Simulation summary

Calculations on tetragonal SnFe6Ge (P4/mmm) with HSE06 yield a cell volume V of 110.3 Å³, a number of formula units Z of 1 and a volume per atom of 13.78 Å³. Calculations on rhombohedral Y5P (R-3m) with SevenNet-0 (machine-learned potential) (remark: doubtful: it relaxed to a cell whose proportions differ from the given one's by over 8%) yield a cell volume V (hexagonal axes) of 544.3 Å³ and a number of atoms in the cell of 18.